Task: estimate the r²SCAN result for Sc3Pt3CuGe2 [P-62m].
Answer: NN Pt–Ge separation 2.54 angstrom, NN Pt–Cu separation 2.56 angstrom and NN Sc–Cu separation 2.68 angstrom

Task: estimate the r²SCAN result for tetragonal Rh2SbSc [I4/mmm, #139].
Answer: NN Rh–Sb separation 2.80 angstrom and NN Sc–Rh separation 2.80 angstrom

Q: What does r²SCAN give for tetragonal BiInLa6 [P4/mmm, #123]?
A: The NN La–In separation is 3.58 angstrom, the distance between nearest lanthanum atoms is 3.58 angstrom and the NN La–Bi separation is 3.60 angstrom.

Task: estimate the r²SCAN result for Li2Cu4S3 [C2/m].
Answer: NN Cu–S separation 2.24 angstrom and NN Li–S separation 2.44 angstrom

Task: estimate the r²SCAN result for monoclinic Ag2S2Se2SiSr [C2, #5].
Answer: NN Si–S separation 2.13 angstrom, NN Si–Se separation 2.29 angstrom, NN Ag–S separation 2.54 angstrom, NN Ag–Se separation 2.57 angstrom and NN Sr–S separation 3.15 angstrom

Task: estimate the r²SCAN result for YVGe3 [P63/mmc].
Answer: distance between nearest germanium atoms 2.51 angstrom, NN V–Ge separation 2.53 angstrom and NN Y–Ge separation 3.09 angstrom

Q: What does r²SCAN give for tetragonal BiNbZr2 [P4/mmm, #123]?
A: The NN Zr–Nb separation is 3.04 angstrom and the NN Zr–Bi separation is 3.10 angstrom.

Task: estimate the r²SCAN+rVV10 result for ScBr3 [R-3].
Answer: NN Sc–Br separation 2.65 angstrom